Calculated properties

C₂₁H₁₅NS₂ (P-1) / r²SCAN+rVV10 / unit cell volume: 807.3 Å³ / number of formula units Z: 2
Gd1 In1 Ni4 (F-43m) / r²SCAN / unit cell volume: 345.1 Å³ / number of formula units Z: 4 / volume per atom: 14.38 Å³
Ge1 S2 Sn1 (P4/mmm) / MACE-MPA-0 (machine-learned potential) / unit cell volume: 90.89 Å³ / number of atoms in the cell: 4
Al6 As5 Sb1 (Cm) / r²SCAN / unit cell volume (24 atoms): 594.2 Å³
hexagonal-diamond Ge (P6₃/mmc) / GGA-PBEsol / unit cell volume: 91.87 Å³ / number of atoms in the cell: 4 / volume per atom: 22.97 Å³
F2 Li2 O5 V2 (Cc) / r²SCAN / unit cell volume: 497.6 Å³ / number of formula units Z: 4
Cu2GaAlO4 (C2/m) / MACE-MPA-0+D3(BJ) (machine-learned potential) / unit cell volume (16 atoms): 169.9 Å³
Hf2 O8 Si1 Sn1 (Immm) / PET-OMAD-S (machine-learned potential) / unit cell volume (24 atoms): 267.4 Å³
Cd1 O2 Zn1 (R3m) / PET-OMAD-S (machine-learned potential) / unit cell volume (hexagonal axes): 165.8 Å³ / number of atoms in the cell: 12 / volume per atom: 13.81 Å³
Ga3 Pt1 Zr4 (P4/mmm) / SevenNet-l3i5 (machine-learned potential) (remark: doubtful: it relaxed to a cell whose proportions differ from the given one's by over 8%) / unit cell volume: 151.0 Å³ / number of formula units Z: 1 / volume per atom: 18.87 Å³
F2 Hg3 Se2 (I2₁3) / r²SCAN+D4 / unit cell volume (28 atoms): 587.4 Å³
BaCoF4 (Cmc21) / HSE / unit cell volume (24 atoms): 366.2 Å³
Cl1 Li1 O4 (Pnma) / r²SCAN+D3 / unit cell volume: 275.5 Å³ / number of atoms in the cell: 24 / volume per atom: 11.48 Å³
C1 Ge1 La1 Zn2 (Cmcm) / PET-MAD-S 1.6 (machine-learned potential) / unit cell volume: 346.8 Å³ / number of formula units Z: 4
C1 Mo2 N1 Zr2 (P2/m) / SG4 / unit cell volume (Z = 1): 83.67 Å³
W (Im-3m) / EAM (force field) / unit cell volume (2 atoms): 31.70 Å³
Li2 Sb1 (P-62c) / r²SCAN / unit cell volume: 356.0 Å³ / number of atoms in the cell: 18
Ir2 Mo3 O12 (Pbcn) / r²SCAN+U / unit cell volume: 1124 Å³ / number of atoms in the cell: 68
Ge2 La8 Pd1 (C2/m) / r²SCAN / unit cell volume (22 atoms): 680.0 Å³
Cu1 Nb2 Sb3 (P-4m2) / HSE12 / unit cell volume: 116.8 Å³ / number of formula units Z: 1
Br1 Fe2 Th1 (P-3m1) / r²SCAN+rVV10 / unit cell volume (8 atoms): 180.9 Å³
C6 Ge1 Nd1 (P6/mmm) / r²SCAN+D4 / unit cell volume: 191.8 Å³ / number of formula units Z: 2 / volume per atom: 11.99 Å³
Al1 Ga2 Sb5 Y2 (R3m) / HSE / unit cell volume (hexagonal axes, 30 atoms): 1013 Å³ / volume per atom: 33.78 Å³
C14H12O2 (P-1) / r²SCAN+rVV10 / unit cell volume: 484.4 Å³ / number of formula units Z: 2 / volume per atom: 8.650 Å³